Simulation summary

orthorhombic BaLaNO (Pca2<sub>1</sub>), neutral native N interstitial, simulation box of 32 atoms by r2SCAN+D4 → total spin magnetic moment of the cell 1 μ_B, largest local spin magnetic moment μ<sub>spin</sub> 0.194 μ_B
CdNiC2O6 (R-3), neutral Cd vacancy, 40-atom cell by PBEsol → total spin magnetic moment of the cell 6 μ_B, largest local spin magnetic moment μ<sub>spin</sub> 1.562 μ_B
AcOH (R-3m), neutral Ac interstitial, 24-atom cell by PBEsol (remark: doubtful) → total spin magnetic moment of the cell 0.106 μ_B, largest local spin magnetic moment μ<sub>spin</sub> 0.002 μ_B
zircon-type LuVO4 (I41/amd), Pd substituting for V, 1 in 6 by optB88-vdW → total spin magnetic moment of the cell 1 μ_B, largest local spin magnetic moment μ<sub>spin</sub> 0.370 μ_B
CdMn2Br6, Se substituting for Br in a sheet, 1 in 24 by r2SCAN+rVV10 → total spin magnetic moment of the cell 39 μ_B, largest local spin magnetic moment μ<sub>spin</sub> 4.604 μ_B
AgCuCdSiSe4 (I-4), Bi substituting for Cd, 1 in 4 by WC (remark: doubtful) → total spin magnetic moment of the cell 0.189 μ_B, largest local spin magnetic moment μ<sub>spin</sub> 0.044 μ_B
orthorhombic ZnSiN<sub>2</sub>, Sb-for-Si substitution, substitution level 1/8 by r2SCAN+rVV10 → total spin magnetic moment of the cell 1 μ_B, largest local spin magnetic moment μ<sub>spin</sub> 0.198 μ_B
zircon GdVO<sub>4</sub>, Ge-for-O substitution, substitution level 1/24 by r²SCAN → total spin magnetic moment of the cell 44 μ_B, largest local spin magnetic moment μ<sub>spin</sub> 6.939 μ_B
cubic MgCr<sub>2</sub>Te<sub>4</sub> (Fd-3m), neutral Cr vacancy, simulation box of 28 atoms by r2SCAN+rVV10 (remark: doubtful: the moment doesn't fit the electron count, so bands are partly filled on this k-mesh) → total spin magnetic moment of the cell 18.12 μ_B, largest local spin magnetic moment μ<sub>spin</sub> 3.306 μ_B
Mg3CdZn3O7 (Cm), neutral Zn vacancy (site 3 of 3), 28-atom cell by PBEsol → total spin magnetic moment of the cell 2 μ_B, largest local spin magnetic moment μ<sub>spin</sub> 0.388 μ_B
rhombohedral Ba<sub>2</sub>BiSbO<sub>6</sub> (R-3), Zn-for-Bi substitution, substitution level 1/4 by HSE06 (remark: doubtful) → total spin magnetic moment of the cell 0.250 μ_B, largest local spin magnetic moment μ<sub>spin</sub> 0.017 μ_B
tetragonal Cu<sub>2</sub>MnSiSe<sub>4</sub> (I-42m), neutral Cu vacancy, simulation box of 32 atoms by r²SCAN → total spin magnetic moment of the cell 19 μ_B, largest local spin magnetic moment μ<sub>spin</sub> 4.411 μ_B
trigonal GaAl<sub>5</sub>P<sub>2</sub>As<sub>4</sub> (P3m1), neutral antisite Al on the P sublattice (next to 4 Al), simulation box of 48 atoms by r2SCAN+D3(BJ)-ATM (remark: doubtful) → total spin magnetic moment of the cell 0.222 μ_B, largest local spin magnetic moment μ<sub>spin</sub> 0.038 μ_B
wurtz-stannite Ag<sub>2</sub>CdSiS<sub>4</sub>, Nb-for-Cd substitution, substitution level 1/4 by r²SCAN → total spin magnetic moment of the cell 1.074 μ_B, largest local spin magnetic moment μ<sub>spin</sub> 0.688 μ_B
Ta3NbO10 (Cm), N substituting for O (site 8 of 8), 10% N by r²SCAN → total spin magnetic moment of the cell 1 μ_B
rhombohedral In<sub>3</sub>GaAl<sub>3</sub>N<sub>7</sub> (R3m), C-for-N substitution (site 3 of 7), substitution level 1/21 by r²SCAN (remark: doubtful: the moment doesn't fit the electron count, so bands are partly filled on this k-mesh) → total spin magnetic moment of the cell 0.641 μ_B, largest local spin magnetic moment μ<sub>spin</sub> 0.145 μ_B
scheelite LiYF<sub>4</sub>, neutral antisite Li on the Y sublattice, simulation box of 24 atoms by r2SCAN+D3(BJ) → total spin magnetic moment of the cell 2 μ_B, largest local spin magnetic moment μ<sub>spin</sub> 0.524 μ_B
2H-AgAlO<sub>2</sub>, Fe-for-Al substitution, substitution level 1/8 by PBEsol+U → total spin magnetic moment of the cell 5.001 μ_B, largest local spin magnetic moment μ<sub>spin</sub> 4.259 μ_B
tetragonal Fe<sub>2</sub>AlGe (P4/mmm), neutral antisite Al on the Ge sublattice, simulation box of 32 atoms by MS-B86bl (remark: doubtful) → total spin magnetic moment of the cell 2.711 μ_B
orthorhombic MgMoO<sub>4</sub> (Cmcm), neutral Mo vacancy, simulation box of 36 atoms by LDA → total spin magnetic moment of the cell 1.917 μ_B, largest local spin magnetic moment μ<sub>spin</sub> 0.905 μ_B
RbKMgCl4 (I4mm), Bi substituting for Mg, 1 in 5 by PBEsol → total spin magnetic moment of the cell 1 μ_B, largest local spin magnetic moment μ<sub>spin</sub> 0.341 μ_B
orthorhombic Cs<sub>2</sub>ZrI<sub>3</sub>Cl<sub>3</sub> (Fmm2), Te-for-Cl substitution (site 2 of 2), dopant: Te, 16.7% by Hartree-Fock → total spin magnetic moment of the cell 1 μ_B, largest local spin magnetic moment μ<sub>spin</sub> 0.649 μ_B
half-Heusler ZrRhSb, Pb-for-Sb substitution, dopant: Pb, 25% by r²SCAN (remark: doubtful) → total spin magnetic moment of the cell 0.430 μ_B, largest local spin magnetic moment μ<sub>spin</sub> 0.070 μ_B
orthorhombic Mg<sub>3</sub>VO<sub>4</sub> (Cmmm), Li-for-Mg substitution (site 1 of 2), substitution level 1/12 by r2SCAN+D3(BJ) (remark: doubtful) → total spin magnetic moment of the cell 0.481 μ_B, largest local spin magnetic moment μ<sub>spin</sub> 2.267 μ_B